Simulation summary

When CsCaBi (P4/nmm) is calculated with HSE06, the net moment per formula unit is 0.00 μB.
We ran r2SCAN on FeRu4Ga3 intermetallic (#123) and found that its net moment is 0.00 μB/formula unit.
We ran r2SCAN+rVV10 on calcium lanthanum phosphide (Ca2LaP2) (#164) and found that its net moment per formula unit is 0.00 μB.
When barium rhenium osmium phosphide (BaReOsP2) (#129) is calculated with PBE, the total spin moment is 0.00 μB per formula unit.
When Ti2CoSi (F-43m) is calculated with HSE06 (remark: doubtful; another spin order may be lower), the magnetic moment is 3.0 μB per formula unit.
When chromium hafnium molybdenum fluoride (Cr8HfMo7F48) (#148) is calculated with r2SCAN+U (remark: the magnetic order is undecided), the net moment is 4.00 μB per formula unit.
We ran r2SCAN on BaV8O16 (P-1) and found that its net moment is 10.0 μB/formula unit.
When Hf3VTe8 (R-3m) is calculated with r2SCAN+D3(BJ) (remark: doubtful), the magnetic moment is 0.00 μB per formula unit.
When Zr2Co3Ga5 intermetallic (#72) is calculated with r2SCAN, the net magnetic moment is 2.10 μB per formula unit.
When VFe5Al2 (R-3m) is calculated with PBEsol (remark: doubtful: a reported test of magnetic order or of stability may not show what is said of it; another spin order may be lower), the net moment is 3.11 μB/formula unit.
When BaAg2S2 (P-3m1) is calculated with r2SCAN, the net magnetic moment is 0.00 μB/formula unit.
We ran optB86b-vdW on NCl3 (P63) and found that its net magnetic moment is 0.00 μB/formula unit.